Crystal, Symmetry, Case, Method, Remark, Result
Cu2HgPbSe4, I-42m, -, BLYP, -, DOS near E_F (about ±0.2 eV) 0.294 states/eV per atom
TmAcW2N6, "C2/c, monoclinic", -, DFT (r2SCAN), -, temperature derivative of the conduction band minimum energy at 300 K without thermal expansion -0.31 meV/K; ZPR_c at fixed lattice constants -182 meV; electron–phonon renormalisation of the conduction band minimum at 300 K with fixed lattice parameters -241 meV
Cs3PuBr7, Cm, -, r2SCAN+rVV10, -, splitting between the top valence band and the next same-spin band 0.03 eV
LaMoO4, "C2/c, monoclinic", -, r2SCAN+U, -, rms vibrational amplitude of O in the a direction at 298 K 0.091 Å; rms displacement of O along the b axis at 298 K 0.089 Å; u_rms of O along c at 298 K 0.089 Å
C2H3CuN4S, "P21/c, monoclinic", -, r2SCAN+rVV10, -, CBM effective mass 4.20 m_e
NaHg5, P6/mmm, -, DFT (r2SCAN), -, rigidity modulus 3 GPa; Young's modulus (Y) 8 GPa
Na2BaSi2O6, "P21, monoclinic", calculated at 300 K, DFT (r2SCAN), -, "lattice thermal conductivity along the a axis 0.96 W/m-K; b-axis lattice thermal conductivity 2.2 W/m-K; κ_L,c 1.3 W/m-K"
NaBeSb, "P63/mmc, hexagonal", free carriers (electrons), r2SCAN + SOC, "The undoped crystal's own electrons and holes change the coefficient by 10 μV/K or more up to 10¹⁸ per cm³ at 900 K, and the second set's often at heavier doping and lower temperature too. Those values hang on the gap, and on giving electrons and holes the same relaxation time. r2SCAN usually makes a gap too narrow. HSE06 gives these bands a gap of 1.27 eV", S at carrier concentration 1e+18 cm⁻³ and T = 300 K -592 μV/K; S at carrier concentration 1e+19 cm⁻³ and T = 300 K -394 μV/K; S at carrier concentration 1e+20 cm⁻³ and T = 300 K -204 μV/K; S at carrier concentration 1e+21 cm⁻³ and T = 300 K -77 μV/K
NbWPtCu, "Pmm2, orthorhombic", -, WC, doubtful: it includes the strain energy of another functional's geometry, E_f -0.11 eV/atom
2H-MoS2, -, Ta–P defect pair (Ta_Mo–P_S), DFT (r2SCAN), -, (0/1-) level relative to the valence band maximum 0.07 eV; (1-/2-) level relative to the valence band maximum 0.40 eV
ZnInGaO4, "R3m, rhombohedral", Bi incorporated on the Zn sublattice, r2SCAN with HSE06 band edges, further charges may be stable, free-to-bound emission linewidth at 300 K (electron capture in charge state +2) 0.54 eV
AgCuPtF6, "P42nm, tetragonal", -, DFT (r2SCAN), -, band gap E_g neglecting spin-orbit coupling (r2SCAN) 0.59 eV
NiGa2GeO6, C2/c, -, r2SCAN+U shifted to the HSE06 gap, -, long-wavelength limit of the optical refractive index n_∞ 1.90; ε_∞ 3.62; n at 589 nm 1.93; long-wavelength refractive-index anisotropy 0.034; optical birefringence at 589 nm 0.033; ν_d 38
Fr2ZrW3O12, C2, "N on O's site, site 4c at 0.13 0.69 0.69", r2SCAN with HSE06 band edges, -, "ZPL energy for electron capture by the 0 charge state 2.58 eV; Franck–Condon relaxation energy on electron trapping by the 0 charge state 1.15 eV; ⟨ħω⟩ (e⁻ capture, initial q = 0) 68 meV; lower limit on the Huang–Rhys factor for electron capture by a center of charge 0 17.0; classical CC-diagram barrier to nonradiative electron trapping by a defect of charge 0 0.44 eV; emission peak energy for radiative electron capture in charge state 0 1.42 eV"
C14H20AuNS, P-1, -, r2SCAN+rVV10, -, absolute value of the nuclear quadrupole coupling constant of sulfur 29.9 MHz; S NQR frequency ν_NQR (highest line) 15.7 MHz
La3Ti2O7, "Fmmm, orthorhombic", -, r2SCAN+U, -, cell volume per atom 13.3 Å³ per atom